Simulation summary

## Ca1 Mg1 Si1 in Pnma, No. 62, substitutional B impurity at the Si site (BSi), in the growth that favours it most
r²SCAN with HSE06 band edges results
remark: further charges may be stable
defect formation enthalpy with the Fermi energy at midgap: 1.67 eV

## B1 HfC, +0.5% uniaxial strain along [110]
rVV10 results
calculated band gap: 0.00 eV

## C8H14Br2N2O2 in P21/c
r²SCAN+rVV10 results
conduction-band density-of-states effective mass: 6.4 m_e
N<sub>C</sub> (300 K): 4.1e+20 cm⁻³
splitting between the lowest and second-lowest conduction bands: 0.00 eV
hole effective mass: 9.5 m_e
hole density-of-states effective mass: 7.6 m_e
valence band effective density of states N<sub>v</sub> at 300 K: 5.2e+20 cm⁻³

## ordered TiI0.5Br0.5Cl in #31
r²SCAN+U+rVV10 results
hole density-of-states effective mass: 11 m_e
valence band effective density of states N<sub>v</sub> at 300 K: 8.8e+20 cm⁻³
E(VB) − E(VB−1) in the spin channel of the valence-band maximum: 0.00 eV

## Ge1 Ir1 V1 in P-6m2, No. 187
DFT-r2SCAN results
electric field gradient V<sub>zz</sub> at V: -2.30 ×10²¹ V/m²
V quadrupolar asymmetry parameter η<sub>Q</sub>: 0.00
magnitude of C<sub>Q</sub>(V): 2.89 MHz
frequency of the uppermost V NQR line: 0.620 MHz
electric field gradient V<sub>zz</sub> at Ge: 16.8 ×10²¹ V/m²
Ge quadrupolar asymmetry parameter η<sub>Q</sub>: 0.00

## Ag1 Ga1 Se2 in P-4m2, No. 115, at 300 K
r²SCAN+rVV10 results
κ<sub>L</sub>: 1.2 W/m·K
κ<sub>lat</sub> without phonon-isotope scattering: 1.2 W/m·K
κ<sub>lat</sub> (grain size 100 nm): 1.0 W/m·K
lattice thermal diffusivity α<sub>L</sub>: 0.73 mm²/s
C<sub>V</sub>/V: 1.62 MJ/(m³ K)
anharmonic phonon linewidth as a percentage of phonon frequency (weighted by heat capacity): 6.7
experiment: Ag1 Ga1 Se2 (chalcopyrite, I-42d): thermal conductivity 0.011 W/(cm K) (single crystal)

## Au2 Ga1 La1 in P6<sub>3</sub>/mmc, No. 194
DFT-r2SCAN results
average partial charge on lanthanum by Bader partitioning: 1.68 e
average partial charge on gold by Bader partitioning: -0.96 e
average partial charge on gallium by Bader partitioning: 0.25 e

## Hf1 S6 V1 Zr1 in P312, No. 149, sheet, 1 layer
rVV10 results
cleavage energy: 0.41 J m⁻²